r2SCAN+rVV10 with HSE06 band edges gives a niobium substitutional on thorium (Nb_Th) in K2ThSeS2 (C2/m, no. 12) a transition level above valence band (-1/-2) of 3.29 eV and a transition level below conduction band (-1/-2) of 0.38 eV.

r2SCAN predicts that Heusler Co2FeSn (Fm-3m, no. 225) has a mean Bader charge (Co) of -0.29 e, a mean Bader charge (Fe) of 0.38 e and a mean Bader charge (Sn) of 0.20 e.

LDA gives Hf2CoIn (P4/mmm, no. 123) (spins ferromagnetic) (remark: doubtful: it includes the strain energy of another functional's geometry) a formation energy of -0.29 eV per atom.

HSE06 with r2SCAN's spin-orbit shift gives the 2D heterostructure CdCl2/GaSe a calculated lower sheet's gap of 2.98 eV and a calculated upper sheet's gap of 5.39 eV.